CaCuGeO4·H2O (P2_1/c, #14) was studied in r2SCAN meta-GGA, where its square root of the per-axis mean-square displacement (MSD) of Ca at 0 K equals 0.047 Å, its square root of the per-axis mean-square displacement (MSD) of Cu at 0 K equals 0.041 Å, its square root of the per-axis mean-square displacement (MSD) of Ge at 0 K equals 0.036 Å, its square root of the per-axis mean-square displacement (MSD) of O at 0 K equals 0.060 Å and its square root of the per-axis mean-square displacement (MSD) of H at 0 K equals 0.127 Å.
GaIrRuTi (F-43m, #216) was studied in r2SCAN meta-GGA, where its square root of the per-axis mean-square displacement (MSD) of Ti at 0 K equals 0.038 Å, its square root of the per-axis mean-square displacement (MSD) of Ru at 0 K equals 0.031 Å, its square root of the per-axis mean-square displacement (MSD) of Ir at 0 K equals 0.026 Å and its square root of the per-axis mean-square displacement (MSD) of Ga at 0 K equals 0.037 Å.
Within r2SCAN meta-GGA, RhF3 (rhodium trifluoride) (R-3c, #167) is found to have a square root of the per-axis mean-square displacement (MSD) of Rh at 0 K of 0.031 Å and a square root of the per-axis mean-square displacement (MSD) of F at 0 K of 0.057 Å.
Within r2SCAN meta-GGA, monoclinic ZrO2 (P21/c) is found to have a square root of the per-axis mean-square displacement (MSD) of Zr at 0 K of 0.031 Å and a square root of the per-axis mean-square displacement (MSD) of O at 0 K of 0.054 Å.
Fe2Cu2Sr3O5Se2 (I4/mmm, #139) was studied in r2SCAN meta-GGA, where its square root of the per-axis mean-square displacement (MSD) of Sr at 0 K equals 0.042 Å, its square root of the per-axis mean-square displacement (MSD) of Cu at 0 K equals 0.057 Å, its square root of the per-axis mean-square displacement (MSD) of Fe at 0 K equals 0.039 Å, its square root of the per-axis mean-square displacement (MSD) of O at 0 K equals 0.061 Å and its square root of the per-axis mean-square displacement (MSD) of Se at 0 K equals 0.042 Å.
Cu3Au-type Ni3Mn was studied in r2SCAN meta-GGA, where its square root of the per-axis mean-square displacement (MSD) of Mn at 0 K equals 0.039 Å and its square root of the per-axis mean-square displacement (MSD) of Ni at 0 K equals 0.039 Å.
Within r2SCAN meta-GGA, SmLi3Sb2 (P-3m1, #164) is found to have a square root of the per-axis mean-square displacement (MSD) of Li at 0 K of 0.096 Å, a square root of the per-axis mean-square displacement (MSD) of Sm at 0 K of 0.037 Å and a square root of the per-axis mean-square displacement (MSD) of Sb at 0 K of 0.039 Å.
ReNaKH9 (Pnma, #62) was studied in r2SCAN meta-GGA, where its square root of the per-axis mean-square displacement (MSD) of K at 0 K equals 0.066 Å, its square root of the per-axis mean-square displacement (MSD) of Na at 0 K equals 0.076 Å, its square root of the per-axis mean-square displacement (MSD) of Re at 0 K equals 0.038 Å and its square root of the per-axis mean-square displacement (MSD) of H at 0 K equals 0.149 Å.
GdRh3C (Pm-3m) was studied in r2SCAN meta-GGA, where its square root of the per-axis mean-square displacement (MSD) of Gd at 0 K equals 0.032 Å, its square root of the per-axis mean-square displacement (MSD) of Rh at 0 K equals 0.037 Å and its square root of the per-axis mean-square displacement (MSD) of C at 0 K equals 0.060 Å.
Pd2NiTe2 (Ibam, #72) was studied in r2SCAN meta-GGA, where its square root of the per-axis mean-square displacement (MSD) of Ni at 0 K equals 0.045 Å, its square root of the per-axis mean-square displacement (MSD) of Pd at 0 K equals 0.044 Å and its square root of the per-axis mean-square displacement (MSD) of Te at 0 K equals 0.037 Å.
Within r2SCAN meta-GGA, ScMo2O7F (P2/c) is found to have a square root of the per-axis mean-square displacement (MSD) of Sc at 0 K of 0.041 Å, a square root of the per-axis mean-square displacement (MSD) of Mo at 0 K of 0.032 Å, a square root of the per-axis mean-square displacement (MSD) of O at 0 K of 0.059 Å and a square root of the per-axis mean-square displacement (MSD) of F at 0 K of 0.068 Å.
Sr3VN3 (Cmcm) was studied in r2SCAN meta-GGA, where its square root of the per-axis mean-square displacement (MSD) of Sr at 0 K equals 0.042 Å, its square root of the per-axis mean-square displacement (MSD) of V at 0 K equals 0.039 Å and its square root of the per-axis mean-square displacement (MSD) of N at 0 K equals 0.063 Å.